Computed values

BaV$_4$O$_9$ (barium vanadium oxide) (space group P2/c) by r²SCAN+U => total spin moment per formula unit 0.00 μB
NbMn6Ge6 (space group P6/mmm) by DFT (r2SCAN) (remark: the magnetic order is undecided) => total spin moment 0.00 μB per formula unit
Fe7Co3PdNi3 (space group P4mm) by DFT-PBEsol (remark: another spin order may be lower) => magnetic moment 25.53 μB per formula unit
Cu$_2$PtRuO$_5$ (copper platinum ruthenium oxide) (space group P2/m) by DFT (r2SCAN) (remark: the magnetic order is undecided) => total spin moment 0.56 μB per formula unit